compound  symmetry  theory  remark  result
Y$_{2}$FeAl$_{4}$Ga$_{2}$  #139  HSE06  another spin order may be lower  magnetic moment 2.35 μB/formula unit
Cr$_{3}$V$_{2}$O$_{10}$  #12  r2SCAN+U  -  magnetic moment 8.00 μB/formula unit
β-CaB$_{4}$O$_{7}$  -  HSE06  -  total spin moment per formula unit 0.00 μB
CuV$_{2}$Se$_{4}$  #227  r2SCAN+rVV10  -  magnetic moment per formula unit 3.1 μB
Cu$_{2}$TiO$_{4}$  #2  r2SCAN  -  total magnetic moment per formula unit 0.00 μB
KBeBO$_{3}$  #12  r2SCAN  -  magnetic moment per formula unit 0.00 μB
CrRhGa  P3m1  PBEsol  doubtful  net magnetic moment 0.18 μB per formula unit
TaFe  #221  LDA  -  total magnetic moment per formula unit 0.91 μB
Ba$_{10}$Ge$_{7}$O$_{3}$  #187  r2SCAN+rVV10  -  net magnetic moment 0.00 μB per formula unit
HoZn$_{2}$  #74  r2SCAN  4f moments left out  magnetic moment per formula unit 0.00 μB
BaCoNiAs$_{2}$  #119  LDA  doubtful  net magnetic moment 0.42 μB per formula unit
Sc2NiB6  P4/mbm  PBE  -  net moment 0.00 μB/formula unit
Be2CO4  R-3  r2SCAN  -  net magnetic moment per f.u. 0.00 μB
KMnF$_{2}$Cl$_{2}$  #123  PBEsol  -  net magnetic moment 4.00 μB/formula unit
Ca$_{3}$TaN$_{3}$  #63  r2SCAN  -  total magnetic moment 0.00 μB/formula unit
KCr$_{2}$F$_{7}$  #74  r2SCAN+U  -  net moment per formula unit 0.00 μB
BaSr$_{3}$Zr$_{4}$O$_{12}$  #6  HSE06  -  magnetic moment 0.00 μB/formula unit
Pd2B  Pnma  r2SCAN  -  net moment 0.00 μB/formula unit
MgIr$_{4}$B$_{4}$  #86  r2SCAN  -  net magnetic moment per f.u. 0.00 μB
La$_{6}$Sc$_{4}$Ga$_{3}$Al$_{2}$O$_{21}$(BO$_{3}$)  #5  HSE06  -  magnetic moment 0.00 μB per formula unit
Fe8Co16Sn7B  Fm-3m  PBEsol  -  magnetic moment 40.92 μB/formula unit
La$_{3}$Ge$_{5}$  #43  r2SCAN+rVV10  -  total magnetic moment 0.00 μB/formula unit
Ba$_{3}$Rh$_{4}$Pb$_{4}$  #139  PBE  -  magnetic moment 0.00 μB/formula unit
Ca$_{4}$MnO$_{5}$  #87  r2SCAN+U  -  magnetic moment 0.00 μB per formula unit
K$_{2}$CuFeH$_{6}$  #123  PBE  another spin order may be lower  magnetic moment per formula unit 2.00 μB
NiZr$_{2}$Te$_{2}$  #166  r2SCAN  the magnetic order is undecided  net magnetic moment 0.69 μB per formula unit
Cs$_{2}$MnSnCl$_{6}$  #127  r2SCAN+rVV10  -  net moment per formula unit 0.00 μB
tetragonal Fe$_{2}$B  -  PBEsol  -  net moment per formula unit 3.37 μB
FeCo$_{4}$Ir$_{7}$  #10  r2SCAN  another spin order may be lower  net magnetic moment per f.u. 11.12 μB
ZnGa$_{2}$GeN$_{4}$  #82  HSE06  -  total spin moment 0.00 μB/formula unit
TiV3C4  I4/mmm  r2SCAN  -  total magnetic moment per formula unit 0.00 μB
YBiSe$_{3}$  #160  r2SCAN  -  net magnetic moment 0.00 μB per formula unit